LaInHgSe$_3$ (Cmcm) by WC → unit cell volume 680.5 Å³, number of formula units Z 4
Ru$_2$CrAl (P4/mmm) by r²SCAN → unit cell volume 52.40 Å³, number of atoms in the cell 4
Hf$_3$TiO$_8$ (I-42m) by MACE-MPA-0 (machine-learned potential) → unit cell volume 265.3 Å³, number of formula units Z 2
Sc2InN3 (I4/mmm) by PBEsol → unit cell volume 140.3 Å³, number of formula units Z 2